Within r²SCAN, tetragonal SrAl6 (P4/mmm, tetragonal) is found to have a formation energy per atom of 0.01 eV/atom. tetragonal YRh2Au (P4/mmm, tetragonal) was studied in r²SCAN, where its zz component of the Y electric-field-gradient tensor in its principal axis system equals 0.53 ×10²¹ V/m², its electric field gradient asymmetry η at the yttrium nucleus equals 0.00, its zz component of the Rh electric-field-gradient tensor in its principal axis system equals -5.05 ×10²¹ V/m² and its electric field gradient asymmetry η at the rhodium nucleus equals 0.18. cubic Ba6In2OF (Fm-3m, cubic) was studied in r2SCAN+rVV10, where its average Ba Bader charge equals 1.08 e, its average In Bader charge equals -2.04 e, its average O Bader charge equals -1.48 e and its average F Bader charge equals -0.90 e. Within r²SCAN, tetragonal TiTa2Bi (P4/nmm, tetragonal) is found to have a formation energy per atom of -0.08 eV/atom. Yb2Ni3B6 (Cmmm) was studied in r²SCAN, where its Yb 5d contribution to N(E_F) in states per eV per Yb atom equals 0.20, its Yb 4f contribution to N(E_F) in states per eV per Yb atom equals 3.44, its Ni 3d contribution to N(E_F) in states per eV per Ni atom equals 0.43 and its B 2p contribution to N(E_F) in states per eV per B atom equals 0.16. rhombohedral Sr3Pd7Ag2 (R-3m, rhombohedral) was studied in r²SCAN, where its imaginary dielectric function ε_2 (interband only) at 0.5 eV equals 31, its imaginary dielectric function ε_2 (interband only) at 0.75 eV equals 21, its imaginary dielectric function ε_2 (interband only) at 1 eV equals 25, its imaginary dielectric function ε_2 (interband only) at 1.25 eV equals 37, its imaginary dielectric function ε_2 (interband only) at 1.5 eV equals 29 and its imaginary dielectric function ε_2 (interband only) at 2 eV equals 21. Within r2SCAN with HSE06 band edges, Nd at the Cd position in triclinic Ag2CdZn3Ga2S8 (P1, triclinic) (in the growth that favours it most) is found to have a formation energy with the Fermi level at midgap of 1.24 eV. Na3ScF6 (P21/c) was studied in r2SCAN+rVV10, where its theoretical density equals 3.02 g/cm3, its energy relative to competing phases equals -14 meV/atom and its cohesive energy E_c equals 4.84 eV/atom. As measured, it has a density of 2.87 g/cm³ (β, X-ray density, X-ray diffraction). Within r2SCAN+rVV10, amorphous Zr77Al23 oxynitride with 28% N (remark: a learned potential made the glass) is found to have a Cahill-Pohl minimum thermal conductivity at 300 K of 1.1 W m-1 K-1, a Cahill–Pohl κ_min in the high-temperature limit of 1.3 W m-1 K-1, a longitudinal sound velocity of 6.21 km/s and a shear wave speed of 3.29 km/s. Within GGA-PBEsol, Cd6TiO8 (Fm-3m) (at 6 GPa) (remark: doubtful: the gap is so narrow that the bands may be inverted) is found to have a direction-averaged hole mass m_h (harmonic mean) of 0.813 m_e. PtAu2Sn3 (R-3c) was studied in r²SCAN, where its mean Bader basin volume V_Bader of Pt equals 23.4 Å3, its mean Bader basin volume V_Bader of Au equals 23.0 Å3 and its mean Bader basin volume V_Bader of Sn equals 20.6 Å3. Within r²SCAN, Ca2N/4H-SiC (000-1) is found to have an interfacial energy of 0.85 J/m^2. Within r²SCAN, TiIr4Zn2Ga (P4/mmm) is found to have a reflection dip wavelength λ_dip of 650 nm and a minimum reflectance of the dip of 46 %. Al2O3 with an AgTi metal gate was studied in r²SCAN (remark: a learned potential made the glass), where its work function of the separated electrode equals 3.79 eV and its unrelaxed work of separation equals 1.31 J/m^2. Within HSE, the (20-1) face of monoclinic Ba2RuO2Se2 (C2/m, monoclinic) (terminated by Ba over O, from the bulk band edges) is found to have a conduction band minimum below the vacuum level of 1.83 eV. Ba3Pt8Ag (R3m) was studied in r²SCAN, where its zz component of the Ag electric-field-gradient tensor in its principal axis system equals -1.48 ×10²¹ V/m² and its electric field gradient asymmetry η at the silver nucleus equals 0.00.